Computed values

When Co2PtS4 [Fd-3m] is calculated with r²SCAN, the constant-volume heat capacity at 50 K is 25.9 J/(mol K), the constant-volume heat capacity at 100 K is 72.1 J/(mol K), the constant-volume heat capacity at 200 K is 130.9 J/(mol K), the constant-volume heat capacity at 298 K is 152.6 J/(mol K), the constant-volume heat capacity at 600 K is 168.7 J/(mol K) and the constant-volume heat capacity at 1000 K is 172.2 J/(mol K). When TiV2C2 [Immm] is calculated with PBEsol+DMFT, the electronic specific heat coefficient is 4.980 mJ/(mol K²). When Nd2RhSi3 [P6/mmm] is calculated with r²SCAN, the E_hull is 0.0 meV/atom, the N(E_F) is 0.39 per eV per atom, the band-structure Sommerfeld coefficient γ_band is 5.52 mJ/(mol K²) and the D_calc is 6.37 g/cm³. When Mg3Hf2Ni2 [Cmmm] is calculated with PBEsol+DMFT at 600 K with a fixed double counting, the percentage of magnetic-ion-derived states at the poorer edge of the DMFT gap E_g, reported as 0 if E_g is zero or set by a wide band is 0.00 % and the electronic heat capacity coefficient by DMFT is 7.91 mJ/(mol K²). When Ga4BiSb2Te [I-42m] is calculated with r2SCAN+rVV10, the E_hull is 121 meV/atom, the cohesive energy (E_coh) is 2.93 eV per atom, the N(E_F) is 0.34 per eV per atom, the band-structure Sommerfeld coefficient γ_band is 6.40 mJ/(mol K²), the D_calc is 5.82 g/cm³ and the formation energy per atom including spin-orbit coupling is -0.075 eV per atom. We ran PBEsol+DMFT on Ta2TiGe3C6 [P3m1] and found that its electronic specific heat coefficient is 12.78 mJ/(mol K²). We ran r²SCAN on La4PtN2 [Cmcm] and found that its E_hull is 87 meV/atom, its cohesive energy (E_coh) is 5.62 eV per atom, its N(E_F) is 0.69 per eV per atom, its band-structure Sommerfeld coefficient γ_band is 11.34 mJ/(mol K²), its D_calc is 8.08 g/cm³ and its formation energy per atom including spin-orbit coupling is -1.184 eV per atom. We ran r²SCAN on LiFe6Ge4 [R-3m] and found that its E_hull is 0.0 meV/atom, its cohesive energy (E_coh) is 4.21 eV per atom, its N(E_F) is 0.34 per eV per atom, its band-structure Sommerfeld coefficient γ_band is 8.7 mJ/(mol K²) and its D_calc is 7.27 g/cm³. Experimentally, LiFe6Ge4 (monoclinic, C2/m) has a density of 7.1 g/cm³ (directly measured, not X-ray density). When Ca5In4Sn [P4/mmm] is calculated with r²SCAN, the E_hull is 48 meV/atom, the cohesive energy (E_coh) is 2.92 eV per atom, the N(E_F) is 0.42 per eV per atom, the band-structure Sommerfeld coefficient γ_band is 9.9 mJ/(mol K²), the D_calc is 4.57 g/cm³ and the formation energy per atom including spin-orbit coupling is -0.598 eV per atom. When GdPt2Si2 [P4/nmm] is calculated with r²SCAN, the E_hull is 0.0 meV/atom, the cohesive energy (E_coh) is 6.10 eV per atom, the N(E_F) is 0.44 per eV per atom, the band-structure Sommerfeld coefficient γ_band is 5.15 mJ/(mol K²), the D_calc is 11.57 g/cm³ and the formation energy per atom including spin-orbit coupling is -1.144 eV per atom. We ran PBEsol+DMFT on Ta5Mo [P-3m1] and found that its electronic specific heat coefficient is 13.572 mJ/(mol K²). When Pt3Sb2 is calculated with r²SCAN, the relative formation volume is -11.5 %, the formation enthalpy is -183.0 kJ/mol, the energy with respect to the most stable combination of other phases is -17.5 kJ/mol, the Young's modulus E is 73.8 GPa, the B_0 is 149 GPa and the shear modulus is 26 GPa. When MoGeSi [Pnma] is calculated with r2SCAN, harmonic, the ω_upper/ω_lower of the lowest phonon gap (r2SCAN, 1 if none) is 1.02, the zero-point energy E_ZP from r2SCAN phonons is 44.2 meV/atom and the entropy of lattice vibrations at 298 K at the r2SCAN level is 72.6 J/(mol K). We ran r2SCAN+U on BaLa2TiO5 [Immm] and found that its E_hull is 42 meV/atom, its N(E_F) is 0.03 per eV per atom, its band-structure Sommerfeld coefficient γ_band is 0.63 mJ/(mol K²) and its D_calc is 6.40 g/cm³. We ran r²SCAN on Y3NiIr2In3 [P-62m] and found that its E_hull is 0.0 meV/atom, its cohesive energy (E_coh) is 5.02 eV per atom, its N(E_F) is 0.55 per eV per atom, its band-structure Sommerfeld coefficient γ_band is 11.79 mJ/(mol K²), its D_calc is 9.42 g/cm³ and its formation energy per atom including spin-orbit coupling is -0.735 eV per atom. We ran PBEsol+DMFT on Co3Ir4 [I4/mmm] and found that its electronic specific heat coefficient is 49.630 mJ/(mol K²). We ran r²SCAN on TiNb4Ir5 [P4/mmm] and found that its E_hull is 5 meV/atom, its cohesive energy (E_coh) is 7.27 eV per atom, its N(E_F) is 0.70 per eV per atom, its band-structure Sommerfeld coefficient γ_band is 16.5 mJ/(mol K²), its D_calc is 14.65 g/cm³ and its formation energy per atom including spin-orbit coupling is -0.661 eV per atom. When LaYNi10 [Pmmm] is calculated with r²SCAN, the E_hull is 2 meV/atom, the cohesive energy (E_coh) is 4.81 eV per atom, the N(E_F) is 0.70 per eV per atom, the band-structure Sommerfeld coefficient γ_band is 19.8 mJ/(mol K²) and the D_calc is 8.28 g/cm³. We ran r²SCAN on Ca2IrN2 [I4/mmm] and found that its E_hull is 2 meV/atom, its N(E_F) is 0.39 per eV per atom, its band-structure Sommerfeld coefficient γ_band is 4.65 mJ/(mol K²), its D_calc is 6.21 g/cm³ and its formation energy per atom including spin-orbit coupling is -0.811 eV per atom. When CoPt3Al4 [R3] (at 6 GPa) is calculated with PBEsol+DMFT, the electronic specific heat coefficient is 16.432 mJ/(mol K²). When Sc2Rh5Si [Pbam] is calculated with r²SCAN, the E_hull is 0.0 meV/atom, the cohesive energy (E_coh) is 5.92 eV per atom, the N(E_F) is 0.51 per eV per atom, the band-structure Sommerfeld coefficient γ_band is 9.60 mJ/(mol K²) and the D_calc is 9.06 g/cm³. We ran r2SCAN+rVV10 on C4H4BrCsN2O3 [P2_1/c] and found that its vibrational entropy at 50 K is 45 J/(mol K), its vibrational entropy at 100 K is 105 J/(mol K), its vibrational entropy at 200 K is 190 J/(mol K), its vibrational entropy at 298 K is 255 J/(mol K), its vibrational entropy at 600 K is 408 J/(mol K) and its vibrational entropy at 1000 K is 555 J/(mol K). When Cr5Fe3 [Cmmm] is calculated with PBEsol+DMFT, the electronic specific heat coefficient is 76.112 mJ/(mol K²). We ran r²SCAN on ZrSnO4 [C2/c] and found that its constant-volume heat capacity at 50 K is 12.6 J/(mol K), its constant-volume heat capacity at 100 K is 42.0 J/(mol K), its constant-volume heat capacity at 200 K is 87.6 J/(mol K), its constant-volume heat capacity at 298 K is 112.2 J/(mol K), its constant-volume heat capacity at 600 K is 138.0 J/(mol K) and its constant-volume heat capacity at 1000 K is 145.2 J/(mol K).